DFT results

Calculations on NiCrF6 (space group R-3) with r2SCAN meta-GGA yield a mass per unit volume of 4.09 g/cm³, a formation energy with respect to competing phases of -43 meV per atom and an E_coh of 4.25 eV per atom.
Calculations on Li3VO4 (space group Pmn21) with r2SCAN meta-GGA yield a hydrostatic piezoelectric coefficient dh of 1.9 pC/N, a minimum principal strain per unit electric field along the polar axis of -4.7 pC/N, a maximum shear piezoelectric coefficient of 12.7 pC/N and a largest squared coupling factor of the thickness-shear mode of 8.6 %.
Calculations on cubic Li2S (+3% biaxial strain in the (110) plane) with PET-MAD-S 1.6 (machine-learned potential) yield a lowest optical-branch frequency at the BZ center (negative for an imaginary mode) of 276.4 1/cm.
Calculations on Na2SrP2 (space group I4/mmm) with HSE06 hybrid DFT yield a theoretical minimum direct band gap of 0.71 eV, a mass per unit volume of 2.81 g/cm³ and a formation energy with respect to competing phases of 81 meV per atom.
Calculations on ordered Sn0.125Si0.875C (space group Pm, No. 6) with GLLB-SC yield a hole effective mass (harmonic mean over directions) of 0.730 m_e.
Calculations on L12 YPt3 (space group Pm-3m) (+1% biaxial strain in the (001) plane) with r2SCAN meta-GGA yield a density of electronic states g(E) within roughly 0.2 eV on either side of the Fermi level of 0.676 states/eV per atom, a Fermi-surface average of vF of 4.178 10⁵ m/s, a directionally averaged bare plasma frequency of 4.999 eV, an ωp (basal plane) of 4.932 eV, a free-carrier plasma energy in the c direction of 5.129 eV and a ρ × λ (directional average) of 11.06 10⁻¹⁶ Ω m².
Calculations on NbTaSe (space group P4/nmm, No. 129) with optB86b-vdW yield a heat of formation of -0.54 eV per atom.
Calculations on RhO2 (space group P42/mnm, No. 136) (at 6 GPa) with r2SCAN meta-GGA yield a product of resistivity and electron mean free path along the c direction of 12.15 10⁻¹⁶ Ω m².
With PBE+D3(BJ), we obtain for a 2D form of PdTa2Se6 (space group C2/m, No. 12) (1 layer) a cleaving energy of 0.53 J/m².
Calculations on a 2D form of ordered Sn0.5Ge0.5S (space group Pmc21, No. 26) (1 layer) with rev-vdW-DF2 yield a cleaving energy of 0.54 J/m².
Calculations on Zn2CaAs2 (space group P-3m1, No. 164) with r2SCAN meta-GGA yield a theoretical electronic band gap of 0.87 eV.
Calculations on LaY2Al4 (space group Immm) with r2SCAN meta-GGA yield a magnetization M of 0.07 μB per atom.
Calculations on Bi3TeBr (space group R3m) with rev-vdW-DF2 yield a mass per unit volume of 7.77 g/cm³ and a DOS at EF of 0.02 per eV per atom.
Calculations on Ti3Mn5O12 (space group P1, No. 1) with r2SCAN+U yield a magnetization M of 0.00 μB per atom.
Calculations on AgAuInSb (space group P3m1, No. 156) with r2SCAN meta-GGA yield a density of electronic states g(E) within roughly 0.2 eV on either side of the Fermi level of 0.328 states/eV per atom and a Fermi-surface average of vF of 9.574 10⁵ m/s.
Calculations on Tl3VO4 (space group Imm2) with r2SCAN+rVV10 yield a DOS effective mass of electrons mde of 1.85 m_e, an electron effective mass in the lightest direction of 0.55 m_e, an electron effective mass in the heaviest direction of 4.83 m_e, an interband spacing to the next-higher band at the electron band edge of 0.86 eV, a valence-band DOS effective mass of 1.51 m_e and a minimum eigenvalue of the hole effective-mass tensor of 0.54 m_e.
Calculations on MnSe (space group P4/nmm) with DFT (PBE) yield a maximum magnetic moment on an individual atom of 3.62 μB, a magnetization of 0.00 T, an absolute value of the spin polarization at EF of 0.0 % and an energetic preference for ferromagnetism over the lowest-lying alternative ordering of -251.4 meV per magnetic atom.
Calculations on a sheet of GeAsSe (space group Pnna) (2 layers) with revPBE+D3(BJ) yield a theoretical electronic band gap of 1.66 eV.
With r2SCAN meta-GGA, we obtain for Au2ZnO4 (space group C2/c, No. 15) a slope of wavenumber versus pressure for the highest mode at the Brillouin zone centre of 3.24 cm⁻¹ per GPa, a mode Grüneisen parameter of the highest-frequency zone-center phonon of 0.63, a pressure derivative of the highest Raman-active phonon frequency of 3.24 cm⁻¹ per GPa, a lowest Grüneisen coefficient of Brillouin-zone-centre vibrations with frequencies exceeding 50 cm⁻¹ of -2.06, a hydrostatic bulk modulus of 121 GPa and a frequency of the highest optical mode at q = 0 neglecting LO–TO splitting of 625 1/cm.
Calculations on beta-Li3Sb with DFT (PBEsol) yield a bulk modulus B of 34 GPa.
Calculations on Cd2Li2AsI3 (space group P-4m2, No. 115) with r2SCAN+rVV10 yield a theoretical electronic band gap of 1.65 eV.
With DFT (PBE), we obtain for VCl2·2H2O (space group C2/m) a mass per unit volume of 2.16 g/cm³, a formation energy with respect to competing phases of 18 meV per atom and an E_coh of 3.72 eV per atom.
Calculations on a 2D form of Hg2AsI (space group R3m, No. 160) (3 layers) with r2SCAN+D4 yield a cleaving energy of 0.27 J/m².
Calculations on MAB phase AlMn2B2 with r2SCAN with spin-orbit coupling, self-consistent yield a magnetic anisotropy energy density K calculated self-consistently with r²SCAN of 0.19 MJ/m³ and a MCA energy per magnetic atom calculated self-consistently with r²SCAN of 0.028 meV.